Q: What does r²SCAN give for trigonal Ir2 Y3 (P-3m1, No. 164)?
A: The imaginary part of the interband dielectric function at 3 eV is 11 and the imaginary part of the interband dielectric function at 5 eV is 9.4.

Q: What does r²SCAN give for orthorhombic Ni1 Pd6 Ti2 (Fmmm, No. 69)?
A: The imaginary part of the interband dielectric function at 3 eV is 22 and the imaginary part of the interband dielectric function at 5 eV is 7.4.

Task: estimate the r²SCAN result for hexagonal Ir2 Pt1 Sn3 Y3 (P-62m, No. 189).
Answer: imaginary part of the interband dielectric function at 0.5 eV 51, imaginary part of the interband dielectric function at 0.75 eV 18, imaginary part of the interband dielectric function at 1 eV 8.5, imaginary part of the interband dielectric function at 1.25 eV 17, imaginary part of the interband dielectric function at 1.5 eV 25 and imaginary part of the interband dielectric function at 2 eV 17

Q: What does r²SCAN give for Sr3YMg4 (P4/mmm)?
A: The imaginary part of the interband dielectric function at 3 eV is 6.2 and the imaginary part of the interband dielectric function at 5 eV is 2.3.

Q: What does r²SCAN give for full-Heusler Ir2MnAl?
A: The imaginary part of the interband dielectric function at 3 eV is 20 and the imaginary part of the interband dielectric function at 5 eV is 11.

Task: estimate the r²SCAN+rVV10 result for La2InTe (Pmmm).
Answer: imaginary part of the interband dielectric function at 3 eV 6.3 and imaginary part of the interband dielectric function at 5 eV 6.5

Q: What does r²SCAN give for orthorhombic Au2 Ca1 In4 Sr1 (Amm2, No. 38)?
A: The imaginary part of the interband dielectric function at 3 eV is 13 and the imaginary part of the interband dielectric function at 5 eV is 4.2.

Q: What does r²SCAN give for monoclinic Ir5 Ti6 Zn1 (C2/m, No. 12)?
A: The imaginary part of the interband dielectric function at 0.5 eV is 28, the imaginary part of the interband dielectric function at 0.75 eV is 32, the imaginary part of the interband dielectric function at 1 eV is 36, the imaginary part of the interband dielectric function at 1.25 eV is 41, the imaginary part of the interband dielectric function at 1.5 eV is 38 and the imaginary part of the interband dielectric function at 2 eV is 28.

Q: What does r²SCAN give for monoclinic Ag1 La8 Sn2 (C2/m, No. 12)?
A: The imaginary part of the interband dielectric function at 3 eV is 12 and the imaginary part of the interband dielectric function at 5 eV is 5.0.

Task: estimate the r²SCAN result for monoclinic Ag1 Au3 Sc1 (Cm, No. 8).
Answer: imaginary part of the interband dielectric function at 0.5 eV 17, imaginary part of the interband dielectric function at 0.75 eV 10, imaginary part of the interband dielectric function at 1 eV 14, imaginary part of the interband dielectric function at 1.25 eV 27, imaginary part of the interband dielectric function at 1.5 eV 42 and imaginary part of the interband dielectric function at 2 eV 23

Q: What does r²SCAN give for cubic C1 Dy3 In1 (Pm-3m, No. 221)?
A: The imaginary part of the interband dielectric function at 3 eV is 16 and the imaginary part of the interband dielectric function at 5 eV is 6.5.

Q: What does r²SCAN give for monoclinic Au1 Co1 Se2 (P21/m, No. 11)?
A: The imaginary part of the interband dielectric function at 0.5 eV is 0.00, the imaginary part of the interband dielectric function at 0.75 eV is 0.03, the imaginary part of the interband dielectric function at 1 eV is 0.39, the imaginary part of the interband dielectric function at 1.25 eV is 6.6, the imaginary part of the interband dielectric function at 1.5 eV is 12 and the imaginary part of the interband dielectric function at 2 eV is 17.

Q: What does r²SCAN give for orthorhombic Rh3 Y3 Zn1 (Cmcm, No. 63)?
A: The imaginary part of the interband dielectric function at 3 eV is 14 and the imaginary part of the interband dielectric function at 5 eV is 6.8.

Q: What does r²SCAN give for tetragonal Al2 Y1 Zn9 (I41/amd, No. 141)?
A: The imaginary part of the interband dielectric function at 3 eV is 18 and the imaginary part of the interband dielectric function at 5 eV is 3.9.

Q: What does r²SCAN give for orthorhombic Ag1 Al2 La1 (Cmcm, No. 63)?
A: The imaginary part of the interband dielectric function at 3 eV is 9.4 and the imaginary part of the interband dielectric function at 5 eV is 8.2.

Task: estimate the r²SCAN result for tetragonal Au1 Ga1 V1 (P4/nmm, No. 129).
Answer: imaginary part of the interband dielectric function at 3 eV 24 and imaginary part of the interband dielectric function at 5 eV 9.8